Simulation summary

Crystal & Symmetry & Case & Functional & Remark & Result \\
\hline
cesium sodium platinum hydride CsNaPtH6 & P312 & - & r2SCAN & - & E_hull 61 meV/atom; E_coh 2.78 eV per atom; ρ 3.88 g cm⁻³; DFT+SOC formation energy -0.397 eV per atom \\
intermetallic BaIrNiAu & R3m & at the lattice parameters of BaIrNiCu & HSE06 & - & DOS within ~0.2 eV of EF 0.303 states/eV per atom; average electron speed at the Fermi level 5.776 10⁵ m/s \\
barium titanium tin oxide Ba2TiSnO6 & Fm-3m & Ti_Sn center & r2SCAN with HSE06 band edges & further charges may be stable & transition level ε(0/+2) measured from the VBM 0.59 eV; transition level ε(0/+2) measured down from the CBM 3.89 eV; acceptor ionization energy (-1/0) 3.71 eV; transition level ε(-1/0) measured down from the CBM 0.77 eV; transition level ε(-2/-1) measured from the VBM 3.90 eV; transition level ε(-2/-1) measured down from the CBM 0.58 eV \\
Ti4CO & I-4m2 & spin-orbit: if heavy & r2SCAN with the coupling to phonons & - & r2SCAN electronic specific heat coefficient γ, including any spin-orbit correction 10.81 mJ/(mol K²) \\